Simulation summary

When Cd<sub>4</sub>Ag (I4/m, no. 87) is calculated with r2SCAN (remark: doubtful), the conventional cell volume is 203.6 Å³ and the number of formula units Z is 2.